Simulation summary

Compound	Method	Smallest cross-interface atomic separation [Å]
cubic Ar(111)/hexagonal SrTa4O11(11-20) interface	r2SCAN+rVV10	3.13